{"compound": "Rh7Sb6Sc4", "space_group": "No. 229", "method": "r2SCAN", "formation energy [eV/atom]": -0.86}
{"compound": "Cs2TcIBr5", "space_group": "I4mm", "method": "r2SCAN+rVV10", "formation energy [eV/atom]": -1.30}
{"compound": "Cl6KSnTi", "space_group": "No. 15", "method": "r2SCAN+U+rVV10", "formation energy [eV/atom]": -1.71}
{"compound": "AgMo3", "space_group": "No. 223", "method": "r2SCAN", "formation energy [eV/atom]": 0.43}
{"compound": "Ca2Se2SrTe", "space_group": "No. 8", "method": "r2SCAN", "formation energy [eV/atom]": -2.18}
{"compound": "BiCa2N3Sr", "space_group": "No. 11", "method": "r2SCAN", "formation energy [eV/atom]": -0.82}
{"compound": "CsGd4O8Rb3", "space_group": "No. 166", "method": "r2SCAN", "formation energy [eV/atom]": -2.85}
{"compound": "CoCu2S4Si", "space_group": "No. 31", "method": "r2SCAN", "formation energy [eV/atom]": -0.56}
{"compound": "GaInN2Y4", "space_group": "No. 187", "method": "LDA", "formation energy [eV/atom]": -1.27}
{"compound": "Zr2NbRh5", "space_group": "Pbam", "method": "r2SCAN", "formation energy [eV/atom]": -0.76}
{"compound": "ZnSe2O5 (zinc diselenite)", "space_group": "No. 15", "lab value": "ZnSe2O5 (Pbcn): formation enthalpy = -888.3 kJ/mol (298 K, approximate, derived from dissolution enthalpy, acid solution calorimetry)", "method": "r2SCAN", "formation energy [eV/atom]": -1.01}
{"compound": "O20P3V5", "space_group": "No. 85", "method": "r2SCAN", "formation energy [eV/atom]": -2.44}
{"compound": "MgMoPt6", "space_group": "No. 123", "method": "PBEsol", "formation energy [eV/atom]": -0.46}
{"compound": "La3Rh2Pd2Sn4", "space_group": "Immm", "method": "r2SCAN", "formation energy [eV/atom]": -0.88}
{"compound": "B4CaRu", "space_group": "No. 55", "method": "r2SCAN", "formation energy [eV/atom]": -0.44}
{"compound": "Ba2GaTe5Y", "space_group": "No. 36", "method": "PBE+D3", "formation energy [eV/atom]": -1.32}